Calculated properties

chalcopyrite ZnSnN2 (space group I-42d), C dopant on a N site (C_{N}) by HSE06 -> (0/-1) CTL above the VBM 0.90 eV, (0/-1) CTL below the CBM 0.28 eV
LaAl2CmO6 (space group Imm2) by r2SCAN -> computed band gap in the presence of spin-orbit coupling 3.34 eV
LaCu2In2 (space group I4/mmm) by r2SCAN -> formation enthalpy -0.38 eV per atom
I4/mmm SrO2(001) on Fd-3m Ge(100) by r2SCAN+rVV10 with HSE06 band edges -> barrier height for holes going from SrO2 to Ge -1.15 eV, barrier height for electrons going from Ge to SrO2 2.88 eV
SnSi2As4 (space group P-42m), tin-119 Mössbauer spectra by r2SCAN -> tin isomer shift referenced to SnO2 or CaSnO3 1.92 mm/s, Sn quadrupole splitting 0.23 mm/s, principal EFG component V_zz at the Sn site -2.72 ×10²¹ V/m², Sn-site field-gradient asymmetry parameter 0.00
GeTe(11-20) [R3m] covered by MgO(100) [Fm-3m], coincidence cell 2 by r2SCAN+rVV10 -> interface separation energy 0.339 J/m^2, closest atomic contact across the interface 3.28 Å, interfacial dipole shift -0.319 eV
AgInTe2 (space group P-4m2), at 300 K by r2SCAN+rVV10 -> phonon thermal conductivity in the a direction inside one 100 nm grain 1.4 W/(m·K), b-axis lattice thermal conductivity of a single 100 nm grain 1.4 W/(m·K), single-grain lattice thermal conductivity κ_l (c axis, 100 nm grain) 0.90 W/(m·K)
Sr5Zn6 (space group Cmmm) by r2SCAN -> mean atomic volume 29.7 Å³ per atom
K2HfI6 (space group R-3) by PET-OMat-S+D3(BJ) (machine-learned potential) -> lowest ω_opt(Γ) (< 0 if imaginary) 11.96 1/cm
tetragonal CaWO4, O vacancy (V_{O}), in the growth that favours it most by r2SCAN with HSE06 band edges (remark: further charges may be stable) -> formation energy at the VBM for charge state +2 -3.84 eV, formation energy at the VBM for charge state +1 -1.43 eV, formation energy at the VBM for charge state 0 2.20 eV
TlSr2IO6 (space group R3) by r2SCAN -> Tl 6s PDOS per atom integrated over occupied states 1.8, centre of gravity of the occupied Tl 6s states with respect to the top of the valence band -3.15 eV, Tl 6p PDOS per atom integrated over occupied states 0.7, centre of gravity of the occupied Tl 6p states with respect to the top of the valence band -2.59 eV, I 5p PDOS per atom integrated over occupied states 1.4, centre of gravity of the occupied I 5p states with respect to the top of the valence band -6.05 eV
CoCuPd8 (space group Cmmm), at 3 GPa by HSE06 -> density of electronic states g(E) within roughly 0.2 eV on either side of the Fermi level 0.504 states/eV per atom, spin polarization near the Fermi level -62.08 %, largest atomic spin magnetic moment 2.542 Bohr magnetons
Y2Ni4AgGe3 (space group P-4m2) by r2SCAN (remark: metallic, and in good metals electrons carry most of the heat) -> B/G 3.69, speed of longitudinal sound waves 4.85 km/s, transverse sound velocity 2.16 km/s, average elastic wave velocity v_m 2.44 km/s, θ_Debye 287 K, κ_min 0.80 W/(m·K)
Sr4BiSbO (space group I4mm), at 300 K by r2SCAN+rVV10 -> phonon thermal conductivity in the a direction inside one 100 nm grain 1.8 W/(m·K), b-axis lattice thermal conductivity of a single 100 nm grain 1.8 W/(m·K), single-grain lattice thermal conductivity κ_l (c axis, 100 nm grain) 0.75 W/(m·K)
Pb2Sn3S8 (space group C2/m) by r2SCAN+rVV10 -> nearest-neighbour Sn–S distance 2.52 Å, nearest-neighbour Pb–S distance 2.83 Å
Ba2AlTaO6 (space group Fm-3m) by HSE06 -> lowest ω_opt(Γ) (< 0 if imaginary) 138.4 1/cm